{"formula": "orthorhombic SrCaGe", "sg": "No. 62", "xc": "DFT-r2SCAN", "vibrational contribution to the free energy at 50 K [meV/atom]": 23, "vibrational contribution to the free energy at 100 K [meV/atom]": 17, "vibrational contribution to the free energy at 200 K [meV/atom]": -8, "vibrational contribution to the free energy at 298 K [meV/atom]": -44, "vibrational contribution to the free energy at 600 K [meV/atom]": -198, "vibrational contribution to the free energy at 1000 K [meV/atom]": -464}
{"formula": "tetragonal Ca2Sc2Si2O", "sg": "No. 139", "xc": "DFT-r2SCAN", "vibrational contribution to the free energy at 50 K [meV/atom]": 43, "vibrational contribution to the free energy at 100 K [meV/atom]": 41, "vibrational contribution to the free energy at 200 K [meV/atom]": 29, "vibrational contribution to the free energy at 298 K [meV/atom]": 7, "vibrational contribution to the free energy at 600 K [meV/atom]": -101, "vibrational contribution to the free energy at 1000 K [meV/atom]": -304}
{"formula": "monoclinic SrMgGe2O6", "sg": "No. 15", "xc": "DFT-r2SCAN", "vibrational contribution to the free energy at 50 K [meV/atom]": 71, "vibrational contribution to the free energy at 100 K [meV/atom]": 70, "vibrational contribution to the free energy at 200 K [meV/atom]": 61, "vibrational contribution to the free energy at 298 K [meV/atom]": 46, "vibrational contribution to the free energy at 600 K [meV/atom]": -37, "vibrational contribution to the free energy at 1000 K [meV/atom]": -202}
{"formula": "tetragonal Ba2HfO2S2", "sg": "No. 139", "xc": "DFT-r2SCAN", "vibrational contribution to the free energy at 50 K [meV/atom]": 39, "vibrational contribution to the free energy at 100 K [meV/atom]": 35, "vibrational contribution to the free energy at 200 K [meV/atom]": 18, "vibrational contribution to the free energy at 298 K [meV/atom]": -8, "vibrational contribution to the free energy at 600 K [meV/atom]": -132, "vibrational contribution to the free energy at 1000 K [meV/atom]": -354}
{"formula": "CaMn2Bi2", "sg": "P21/m", "xc": "DFT-r2SCAN", "vibrational contribution to the free energy at 50 K [meV/atom]": 19, "vibrational contribution to the free energy at 100 K [meV/atom]": 12, "vibrational contribution to the free energy at 200 K [meV/atom]": -17, "vibrational contribution to the free energy at 298 K [meV/atom]": -57, "vibrational contribution to the free energy at 600 K [meV/atom]": -225, "vibrational contribution to the free energy at 1000 K [meV/atom]": -508}
{"formula": "ZrNiBi", "sg": "F-43m", "xc": "DFT-r2SCAN", "vibrational contribution to the free energy at 50 K [meV/atom]": 23, "vibrational contribution to the free energy at 100 K [meV/atom]": 18, "vibrational contribution to the free energy at 200 K [meV/atom]": -6, "vibrational contribution to the free energy at 298 K [meV/atom]": -42, "vibrational contribution to the free energy at 600 K [meV/atom]": -195, "vibrational contribution to the free energy at 1000 K [meV/atom]": -458}
{"formula": "monoclinic Ca2ScVO6", "sg": "No. 14", "xc": "DFT-r2SCAN", "vibrational contribution to the free energy at 50 K [meV/atom]": 63, "vibrational contribution to the free energy at 100 K [meV/atom]": 62, "vibrational contribution to the free energy at 200 K [meV/atom]": 54, "vibrational contribution to the free energy at 298 K [meV/atom]": 38, "vibrational contribution to the free energy at 600 K [meV/atom]": -48, "vibrational contribution to the free energy at 1000 K [meV/atom]": -217}
{"formula": "monoclinic Ca3ZrSi2O9", "sg": "No. 14", "xc": "DFT-r2SCAN", "vibrational contribution to the free energy at 50 K [meV/atom]": 77, "vibrational contribution to the free energy at 100 K [meV/atom]": 76, "vibrational contribution to the free energy at 200 K [meV/atom]": 68, "vibrational contribution to the free energy at 298 K [meV/atom]": 53, "vibrational contribution to the free energy at 600 K [meV/atom]": -27, "vibrational contribution to the free energy at 1000 K [meV/atom]": -187}
{"formula": "cubic Zr3Zn3N", "sg": "No. 227", "xc": "DFT-r2SCAN", "vibrational contribution to the free energy at 50 K [meV/atom]": 38, "vibrational contribution to the free energy at 100 K [meV/atom]": 35, "vibrational contribution to the free energy at 200 K [meV/atom]": 19, "vibrational contribution to the free energy at 298 K [meV/atom]": -7, "vibrational contribution to the free energy at 600 K [meV/atom]": -129, "vibrational contribution to the free energy at 1000 K [meV/atom]": -350}
{"formula": "monoclinic Cs2CO3", "sg": "No. 14", "xc": "DFT-r2SCAN", "vibrational contribution to the free energy at 50 K [meV/atom]": 73, "vibrational contribution to the free energy at 100 K [meV/atom]": 67, "vibrational contribution to the free energy at 200 K [meV/atom]": 45, "vibrational contribution to the free energy at 298 K [meV/atom]": 15, "vibrational contribution to the free energy at 600 K [meV/atom]": -113, "vibrational contribution to the free energy at 1000 K [meV/atom]": -334}
{"formula": "monoclinic Mo(PO4)F", "sg": "No. 12", "xc": "r2SCAN+U", "vibrational contribution to the free energy at 50 K [meV/atom]": 87, "vibrational contribution to the free energy at 100 K [meV/atom]": 85, "vibrational contribution to the free energy at 200 K [meV/atom]": 77, "vibrational contribution to the free energy at 298 K [meV/atom]": 63, "vibrational contribution to the free energy at 600 K [meV/atom]": -13, "vibrational contribution to the free energy at 1000 K [meV/atom]": -165}
{"formula": "monoclinic InAsTe3", "sg": "No. 11", "xc": "r2SCAN+rVV10", "vibrational contribution to the free energy at 50 K [meV/atom]": 17, "vibrational contribution to the free energy at 100 K [meV/atom]": 9, "vibrational contribution to the free energy at 200 K [meV/atom]": -22, "vibrational contribution to the free energy at 298 K [meV/atom]": -65, "vibrational contribution to the free energy at 600 K [meV/atom]": -241, "vibrational contribution to the free energy at 1000 K [meV/atom]": -534}
{"formula": "monoclinic NaLa2TaO6", "sg": "No. 14", "xc": "DFT-r2SCAN", "vibrational contribution to the free energy at 50 K [meV/atom]": 56, "vibrational contribution to the free energy at 100 K [meV/atom]": 54, "vibrational contribution to the free energy at 200 K [meV/atom]": 42, "vibrational contribution to the free energy at 298 K [meV/atom]": 22, "vibrational contribution to the free energy at 600 K [meV/atom]": -78, "vibrational contribution to the free energy at 1000 K [meV/atom]": -267}
{"formula": "monoclinic SmCuS2", "sg": "No. 14", "xc": "DFT-r2SCAN", "vibrational contribution to the free energy at 50 K [meV/atom]": 32, "vibrational contribution to the free energy at 100 K [meV/atom]": 28, "vibrational contribution to the free energy at 200 K [meV/atom]": 10, "vibrational contribution to the free energy at 298 K [meV/atom]": -20, "vibrational contribution to the free energy at 600 K [meV/atom]": -153, "vibrational contribution to the free energy at 1000 K [meV/atom]": -388}
{"formula": "tetragonal Th2N2Te", "sg": "No. 139", "xc": "DFT-r2SCAN", "vibrational contribution to the free energy at 50 K [meV/atom]": 46, "vibrational contribution to the free energy at 100 K [meV/atom]": 42, "vibrational contribution to the free energy at 200 K [meV/atom]": 23, "vibrational contribution to the free energy at 298 K [meV/atom]": -4, "vibrational contribution to the free energy at 600 K [meV/atom]": -127, "vibrational contribution to the free energy at 1000 K [meV/atom]": -348}
{"formula": "orthorhombic KNaNbOF5", "sg": "No. 33", "xc": "DFT-r2SCAN", "vibrational contribution to the free energy at 50 K [meV/atom]": 50, "vibrational contribution to the free energy at 100 K [meV/atom]": 47, "vibrational contribution to the free energy at 200 K [meV/atom]": 32, "vibrational contribution to the free energy at 298 K [meV/atom]": 8, "vibrational contribution to the free energy at 600 K [meV/atom]": -105, "vibrational contribution to the free energy at 1000 K [meV/atom]": -311}
{"formula": "rhombohedral TlBa3US6", "sg": "No. 167", "xc": "r2SCAN+rVV10", "vibrational contribution to the free energy at 50 K [meV/atom]": 26, "vibrational contribution to the free energy at 100 K [meV/atom]": 20, "vibrational contribution to the free energy at 200 K [meV/atom]": -5, "vibrational contribution to the free energy at 298 K [meV/atom]": -40, "vibrational contribution to the free energy at 600 K [meV/atom]": -192, "vibrational contribution to the free energy at 1000 K [meV/atom]": -454}
{"formula": "tetragonal Hf5Te4", "sg": "No. 87", "xc": "DFT-r2SCAN", "vibrational contribution to the free energy at 50 K [meV/atom]": 21, "vibrational contribution to the free energy at 100 K [meV/atom]": 16, "vibrational contribution to the free energy at 200 K [meV/atom]": -10, "vibrational contribution to the free energy at 298 K [meV/atom]": -47, "vibrational contribution to the free energy at 600 K [meV/atom]": -205, "vibrational contribution to the free energy at 1000 K [meV/atom]": -474}
{"formula": "cubic Sr11In7", "sg": "No. 225", "xc": "DFT-r2SCAN", "vibrational contribution to the free energy at 50 K [meV/atom]": 13, "vibrational contribution to the free energy at 100 K [meV/atom]": 4, "vibrational contribution to the free energy at 200 K [meV/atom]": -31, "vibrational contribution to the free energy at 298 K [meV/atom]": -78, "vibrational contribution to the free energy at 600 K [meV/atom]": -266, "vibrational contribution to the free energy at 1000 K [meV/atom]": -576}
{"formula": "cubic SrGeO3", "sg": "No. 221", "xc": "DFT-r2SCAN", "vibrational contribution to the free energy at 50 K [meV/atom]": 62, "vibrational contribution to the free energy at 100 K [meV/atom]": 60, "vibrational contribution to the free energy at 200 K [meV/atom]": 51, "vibrational contribution to the free energy at 298 K [meV/atom]": 35, "vibrational contribution to the free energy at 600 K [meV/atom]": -54, "vibrational contribution to the free energy at 1000 K [meV/atom]": -227}
{"formula": "monoclinic RbB3N2H12", "sg": "No. 14", "xc": "DFT-r2SCAN", "vibrational contribution to the free energy at 50 K [meV/atom]": 221, "vibrational contribution to the free energy at 100 K [meV/atom]": 220, "vibrational contribution to the free energy at 200 K [meV/atom]": 214, "vibrational contribution to the free energy at 298 K [meV/atom]": 205, "vibrational contribution to the free energy at 600 K [meV/atom]": 159, "vibrational contribution to the free energy at 1000 K [meV/atom]": 62}
{"formula": "monoclinic Y2NiPdO6", "sg": "No. 14", "xc": "r2SCAN+U", "vibrational contribution to the free energy at 50 K [meV/atom]": 64, "vibrational contribution to the free energy at 100 K [meV/atom]": 62, "vibrational contribution to the free energy at 200 K [meV/atom]": 54, "vibrational contribution to the free energy at 298 K [meV/atom]": 38, "vibrational contribution to the free energy at 600 K [meV/atom]": -48, "vibrational contribution to the free energy at 1000 K [meV/atom]": -217}
{"formula": "scheelite-type LaAsO4", "xc": "DFT-r2SCAN", "vibrational contribution to the free energy at 50 K [meV/atom]": 69, "vibrational contribution to the free energy at 100 K [meV/atom]": 68, "vibrational contribution to the free energy at 200 K [meV/atom]": 58, "vibrational contribution to the free energy at 298 K [meV/atom]": 41, "vibrational contribution to the free energy at 600 K [meV/atom]": -48, "vibrational contribution to the free energy at 1000 K [meV/atom]": -220}
{"formula": "monoclinic BiTe2", "sg": "No. 12", "xc": "r2SCAN+rVV10", "vibrational contribution to the free energy at 50 K [meV/atom]": 13, "vibrational contribution to the free energy at 100 K [meV/atom]": 4, "vibrational contribution to the free energy at 200 K [meV/atom]": -32, "vibrational contribution to the free energy at 298 K [meV/atom]": -79, "vibrational contribution to the free energy at 600 K [meV/atom]": -268, "vibrational contribution to the free energy at 1000 K [meV/atom]": -579}
{"formula": "monoclinic PaCl5", "sg": "No. 15", "xc": "r2SCAN+rVV10", "vibrational contribution to the free energy at 50 K [meV/atom]": 28, "vibrational contribution to the free energy at 100 K [meV/atom]": 21, "vibrational contribution to the free energy at 200 K [meV/atom]": -5, "vibrational contribution to the free energy at 298 K [meV/atom]": -41, "vibrational contribution to the free energy at 600 K [meV/atom]": -195, "vibrational contribution to the free energy at 1000 K [meV/atom]": -458}
{"formula": "monoclinic Ge2P2S6", "sg": "No. 7", "xc": "r2SCAN+rVV10", "vibrational contribution to the free energy at 50 K [meV/atom]": 46, "vibrational contribution to the free energy at 100 K [meV/atom]": 42, "vibrational contribution to the free energy at 200 K [meV/atom]": 26, "vibrational contribution to the free energy at 298 K [meV/atom]": 0.0, "vibrational contribution to the free energy at 600 K [meV/atom]": -118, "vibrational contribution to the free energy at 1000 K [meV/atom]": -333}
{"formula": "monoclinic FeTaTe3", "sg": "No. 11", "xc": "r2SCAN+rVV10", "vibrational contribution to the free energy at 50 K [meV/atom]": 24, "vibrational contribution to the free energy at 100 K [meV/atom]": 18, "vibrational contribution to the free energy at 200 K [meV/atom]": -6, "vibrational contribution to the free energy at 298 K [meV/atom]": -42, "vibrational contribution to the free energy at 600 K [meV/atom]": -196, "vibrational contribution to the free energy at 1000 K [meV/atom]": -459}
{"formula": "tetragonal HgFe(SCN)4", "sg": "No. 82", "xc": "DFT-r2SCAN", "vibrational contribution to the free energy at 50 K [meV/atom]": 84, "vibrational contribution to the free energy at 100 K [meV/atom]": 80, "vibrational contribution to the free energy at 200 K [meV/atom]": 63, "vibrational contribution to the free energy at 298 K [meV/atom]": 38, "vibrational contribution to the free energy at 600 K [meV/atom]": -73, "vibrational contribution to the free energy at 1000 K [meV/atom]": -272}
{"formula": "monoclinic LaNiF5", "sg": "No. 15", "xc": "r2SCAN+U", "vibrational contribution to the free energy at 50 K [meV/atom]": 44, "vibrational contribution to the free energy at 100 K [meV/atom]": 41, "vibrational contribution to the free energy at 200 K [meV/atom]": 26, "vibrational contribution to the free energy at 298 K [meV/atom]": 1, "vibrational contribution to the free energy at 600 K [meV/atom]": -114, "vibrational contribution to the free energy at 1000 K [meV/atom]": -325}
{"formula": "Na2BeGeO4", "sg": "P21/c", "xc": "DFT-r2SCAN", "vibrational contribution to the free energy at 50 K [meV/atom]": 75, "vibrational contribution to the free energy at 100 K [meV/atom]": 74, "vibrational contribution to the free energy at 200 K [meV/atom]": 66, "vibrational contribution to the free energy at 298 K [meV/atom]": 51, "vibrational contribution to the free energy at 600 K [meV/atom]": -29, "vibrational contribution to the free energy at 1000 K [meV/atom]": -190}
{"formula": "tetragonal Sr3BN3", "sg": "No. 123", "xc": "DFT-r2SCAN", "vibrational contribution to the free energy at 50 K [meV/atom]": 64, "vibrational contribution to the free energy at 100 K [meV/atom]": 62, "vibrational contribution to the free energy at 200 K [meV/atom]": 48, "vibrational contribution to the free energy at 298 K [meV/atom]": 26, "vibrational contribution to the free energy at 600 K [meV/atom]": -79, "vibrational contribution to the free energy at 1000 K [meV/atom]": -272}
{"formula": "orthorhombic Sc2TiO5", "sg": "No. 62", "xc": "DFT-r2SCAN", "vibrational contribution to the free energy at 50 K [meV/atom]": 69, "vibrational contribution to the free energy at 100 K [meV/atom]": 68, "vibrational contribution to the free energy at 200 K [meV/atom]": 60, "vibrational contribution to the free energy at 298 K [meV/atom]": 46, "vibrational contribution to the free energy at 600 K [meV/atom]": -35, "vibrational contribution to the free energy at 1000 K [meV/atom]": -198}